Calculated properties

Al1 Si4 Sr2 Zn3 (space group P$\bar{4}$m2, no. 115) / DFT (r2SCAN) / ε$_1$ at 633 nm 10 / imaginary relative permittivity (2nk) at 633 nm 14
Cd1 Se2 Zn1 (space group P3m1, no. 156) / r²SCAN+rVV10 / percentage change in lattice constant a for a volume change of 1% 0.37 / percentage lattice strain Δc/c at 1% volume dilatation 0.25
Mg1 Se5 Zn4 (space group P3m1, no. 156), (11$\bar{2}$0) surface plane / DFT (r2SCAN) / surface IP 6.04 eV
As2 Se5 (space group Fdd2, no. 43) / r²SCAN+rVV10 / electric field gradient V$_{zz}$ at As -15.8 ×10²¹ V/m² / η$_Q$(As) 0.17 / absolute value of the nuclear quadrupole coupling constant of arsenic 119 MHz / maximum arsenic nuclear quadrupole resonance (NQR) frequency 59.6 MHz
Cl8 Li2 Pb1 U1 (space group P$\bar{1}$, no. 2) / r²SCAN+U / electron mass 6° off the c-axis 21 mₑ
Al1 Ni8 (space group I4/mmm, no. 139) / DFT (r2SCAN) / ΔE$_f$ -0.16 eV atom⁻¹
K2 La1 Pu1 S4 (space group P2/m, no. 10) / hybrid DFT (HSE06) / computed minimum vertical gap between the valence and conduction bands 2.28 eV
Cd1 Cs2 S4 Zr1 (space group Fddd, no. 70) / r²SCAN+rVV10 / computed minimum vertical gap between the valence and conduction bands 3.38 eV
Au1 Ni1 Sn6 (space group R$\bar{3}$, no. 148) / DFT (PBEsol) / wavenumber of the lowest-lying optical phonon at the Brillouin zone centre (negative if imaginary) 34.18 cm^-1
Ni1 S6 Ta3 (space group P6$_3$22, no. 182) / DFT (r2SCAN) / Bader volume averaged over Ni sites 10.3 Å^3 / Bader volume averaged over Ta sites 13.0 Å^3 / Bader volume averaged over S sites 20.7 Å^3
Cu2 Mg1 Se4 Si1 (space group Pmn2$_1$, no. 31), P$_{\mathrm{Si}}$, in the growth that favours it most / r²SCAN with HSE06 band edges / defect formation enthalpy with the Fermi energy at midgap 2.00 eV
Br1 Cl1 Ra1 (space group Pnma, no. 62) / r²SCAN+rVV10 shifted to the HSE06 gap / optical absorption edge at 1 μm⁻¹ (direct transitions only) 5.95 eV / computed onset–gap separation (E$_{onset}$ − E$_{gap}$) 0.16 eV / optical absorption edge at 10 μm⁻¹ (direct transitions only) 6.64 eV / absorption coefficient at 589 nm from direct transitions 0.00 per μm / ideal solar cell efficiency for a 0.5 μm thick absorber with direct absorption only 0.0 %
Ba1 F6 O4 Zr3 (space group Fm$\bar{3}$m, no. 225), at 300 K / DFT (r2SCAN) / median free path of the heat carriers 27 nm / median group velocity of heat-carrying phonons 3.0 km s⁻¹ / median heat-carrier lifetime 9.3 ps
Cs2SeBr4Cl2 (space group I4/mmm) / r²SCAN+rVV10 / Cs c-axis RMS displacement at 298 K 0.155 Å / √⟨u_⊥c²⟩ of Cs at 298 K 0.169 Å / Se c-axis RMS displacement at 298 K 0.134 Å / √⟨u_⊥c²⟩ of Se at 298 K 0.131 Å / Br c-axis RMS displacement at 298 K 0.174 Å / √⟨u_⊥c²⟩ of Br at 298 K 0.149 Å
Cl4 S2 Tl1 (space group P1, no. 1) / r²SCAN+rVV10 / computed minimum vertical gap between the valence and conduction bands 2.61 eV / bandgap calculated with spin–orbit coupling (SOC) 2.54 eV
Au1 In4 Pd2 Rh1 (space group R$\bar{3}$m, no. 166) / DFT (r2SCAN) / intensity reflection coefficient at 450 nm 47 % / intensity reflection coefficient at 550 nm 49 % / intensity reflection coefficient at 633 nm 57 % / intensity reflection coefficient at 650 nm 59 %
In2 O7 Ti2 (space group C2/m, no. 12), V$_{\mathrm{O}}$, site 2c at 0 0 0.5 / DD-RSH-CAM (remark: further charges may be stable) / transition level ε(0/2+) measured from the VBM 4.85 eV / transition level ε(0/2+) measured down from the CBM 1.30 eV
Si2 Te3 (space group C2, no. 5), (001) surface plane / DFT (r2SCAN) / surface energy γ 0.04 J m-2
Ni3 Ru1 Si4 Y2 (space group P$\bar{4}$m2, no. 115) / DFT (r2SCAN) / unscreened intraband plasma energy 3.91 eV / unscreened plasma energy (minimum over polarisation directions) 2.22 eV / energy of the lowest plasmon mode 17.92 eV / plasmonic quality factor −ε$_1$/ε$_2$ at 633 nm 0.12 / absorptance averaged over the solar spectrum in the opaque limit 44 % / luminous transmittance of a 10 nm thick film 31 %
Cr1 Hf2 Na2 S6 (space group C2/m, no. 12) / DFT (r2SCAN) / AFM ordering temperature (T$_N$) 16 K / magnetic transition temperature (MFA) 26 K / Curie–Weiss temperature -13 K / bandwidth of spin-wave excitations 4.2 meV / maximum magnon velocity v$_{max}$ 2.1 km s⁻¹ / lowest spin-wave speed c$_{min}$ 0.52 km s⁻¹
Cu1 In2 Sc1 (space group Cmcm, no. 63) / DFT (r2SCAN) / elastic constant C$_{11}$ 141 GPa / elastic constant C$_{12}$ 43.3 GPa / elastic constant C$_{13}$ 81.9 GPa / elastic constant C$_{22}$ 141 GPa / elastic constant C$_{23}$ 52.6 GPa / elastic constant C$_{33}$ 130 GPa
Li2CuSb (space group F-43m) / hybrid DFT (HSE06) / computed band gap 0.94 eV
Al2 Ca3 O6 (space group I4/mmm, no. 139), F$_{\mathrm{O}}$, site 8g at 0 0.5 0.08 / r²SCAN with HSE06 band edges / transition level ε(0/+) measured from the VBM 3.60 eV / transition level ε(0/+) measured down from the CBM 0.61 eV / transition level ε(−/0) measured from the VBM 3.97 eV / transition level ε(−/0) measured down from the CBM 0.23 eV
6H-Ba$_3$Cr$_2$MoO$_9$, (10$\bar{1}$2) surface plane, outermost layer Ba (out of BaO$_2$), subsurface half a plane of Ba, 2 O (out of BaO$_2$) and Cr, from the bulk band edges / r²SCAN+U / E$_{vac}$ − E$_{CBM}$ 1.98 eV
Ni1 Zr4 (space group C2/m, no. 12) / DFT (r2SCAN) / Bader volume averaged over Zr sites 20.4 Å^3 / Bader volume averaged over Ni sites 20.6 Å^3
Pt6 Ru1 Zn1 (space group P4/mmm, no. 123) / DFT (r2SCAN) / resistivity × MFP, worst axis 11.1 ×10⁻¹⁶ Ω m² / transport spin polarization P$_t$ 28 %
humboldtine (FeC$_2$O$_4$·2H$_2$O) / r²SCAN+U+rVV10 / electric field gradient V$_{zz}$ at Fe 17.5 ×10²¹ V/m² / η$_Q$(Fe) 0.27 / electric field gradient V$_{zz}$ at C 3.56 ×10²¹ V/m² / η$_Q$(C) 0.30
Hf3GeO8 (space group I-42m), N on O's site, site 8i at 0.21 0.21 0.41 / hybrid DFT (HSE06) / transition level ε(2+/3+) measured from the VBM 1.37 eV / transition level ε(2+/3+) measured down from the CBM 5.01 eV
Ag1 F2 H1 (space group P6$_3$/mmc, no. 194), +1.6% biaxial strain in the (0001) plane / HISS / average volume per atom 14.6 A^3/atom
Yb4Zr3O12 (space group P1) / DFT (r2SCAN) / Bader volume averaged over Yb sites 12.1 Å^3 / Bader volume averaged over Zr sites 10.2 Å^3 / Bader volume averaged over O sites 13.5 Å^3
BaAu2PbTe4 (space group I222), on the lattice of BaAu2GeTe4 / DFT (r2SCAN) / avg. NN distance r$_{NN}$ 2.771 Å / average of the 4 shortest interatomic distances from the Pb site 2.884 Å
Cr2 O4 Si1 (space group Fddd, no. 70) / hybrid DFT (HSE06) / magnetic moment per atom 0.00 μB per atom